Compound, Symmetry, Method, Result
scandium aluminum oxide (ScAlO3), #161, rSCAN, unit-cell volume (hexagonal axes) 291.2 Å³; number of atoms in the cell 30; volume per atom 9.706 Å³
Heusler LaAu2In, #225, r2SCAN meta-GGA, volume of the unit cell 373.4 Å³; number of formula units Z 4
cobalt manganese sulfide (CoMnS3), #11, DFT (PBEsol), unit cell volume 143.8 Å³; number of formula units Z 2; volume per atom 14.38 Å³
Ca3Cu3As2Sb, P-62m, r2SCAN meta-GGA, unit-cell volume 178.4 Å³; number of formula units Z 1
Ti2SiGe, P2/m, OFR2, unit cell volume (4 atoms) 60.25 Å³
ordered Mg0.5Zn0.5F2, #141, DFT (PBE), unit cell volume (24 atoms) 255.5 Å³; volume per atom 10.65 Å³
BaB3N4H, #62, r2SCAN meta-GGA, unit cell volume (Z = 4) 472.7 Å³
niobium silicide (NbSi), #65, DFT (PBE), conventional cell volume (4 atoms) 64.08 Å³
Ti-Ta-Al compound TiTaAl2, #59, r2SCAN meta-GGA, unit cell volume (Z = 2) 130.0 Å³; volume per atom 16.25 Å³
Tb2PdGe2, C2/m, r2SCAN+rVV10, unit cell volume 413.0 Å³; number of atoms in the cell 20
Ti-Ni-Pb compound TiNi5Pb2, #139, r2SCAN meta-GGA, conventional cell volume 264.2 Å³; number of formula units Z 2
LiAgAl2Te4, I-4, DFT (PBEsol), unit-cell volume 473.2 Å³; number of atoms in the cell 16
thallium selenide (Tl2Se3), #15, r2SCAN meta-GGA, unit cell volume (20 atoms) 580.9 Å³; volume per atom 29.04 Å³
CuAc4HgGe2, R-3m, r2SCAN meta-GGA, "cell volume (hexagonal axes, Z = 3) 715.7 Å³; volume per atom 29.82 Å³"
titanium platinum selenide (TiPtSe4), #164, rev-vdW-DF2, volume of the unit cell 129.0 Å³; number of formula units Z 1; volume per atom 21.50 Å³
barium zirconium titanium oxide (Ba3ZrTi2O9), #38, r2SCAN meta-GGA, volume of the conventional unit cell (30 atoms) 404.4 Å³
BiAlPAs, #156, DFT (PBEsol), cell volume (4 atoms) 109.4 Å³; volume per atom 27.34 Å³
palladium bismuth telluride (Pd12Bi3Te), #123, r2SCAN meta-GGA, volume of the unit cell (16 atoms) 275.0 Å³
SnGePb4, P3m1, r2SCAN meta-GGA, conventional cell volume (12 atoms) 449.0 Å³
thallium aluminum chromium selenide (Tl3AlCr2Se6), #12, r2SCAN meta-GGA, conventional cell volume (Z = 2) 569.5 Å³
cadmium zinc oxide (Cd3Zn5O8), #6, MACE-MPA-0+D3(BJ) (machine-learned potential), unit cell volume 218.0 Å³; number of formula units Z 1
tantalum cobalt boride (Ta4Co2B), #227, DFT (PBE), unit cell volume (112 atoms) 1624 Å³; volume per atom 14.50 Å³
Ti-Nb-Co-Ni compound Ti2NbCo6Ni3, #160, SevenNet-l3i5 (machine-learned potential), "unit cell volume (hexagonal axes, 36 atoms) 424.7 Å³"
CdZn3O4, Pm, DFT (PBE), unit cell volume 107.7 Å³; number of formula units Z 1
CuSiS3, C2/m, rVV10, unit-cell volume (20 atoms) 409.5 Å³; volume per atom 20.47 Å³
CdInSbTe, #31, r2SCAN+rVV10, conventional cell volume 277.7 Å³; number of atoms in the cell 8
indium gallium aluminum antimonide (InGaAlSb3), #156, PBEsol+D3, volume of the conventional unit cell 361.9 Å³; number of atoms in the cell 12
α-Ti, P63/mmc, spline MEAM (force field), cell volume 34.79 Å³; number of atoms in the cell 2
Au-Mg compound Au2Mg, #194, DFT (PBEsol), cell volume (6 atoms) 102.3 Å³; volume per atom 17.05 Å³
yttrium silicide (Y5Si3), #193, r2SCAN0, unit cell volume 395.0 Å³; number of formula units Z 2
vanadium tungsten oxide (VWO5), #85, r2SCAN+U+rVV10, unit cell volume 180.2 Å³; number of atoms in the cell 14
Zr-Ti-Zn compound Zr4TiZn, #123, DFT (PBEsol), conventional cell volume 118.9 Å³; number of formula units Z 1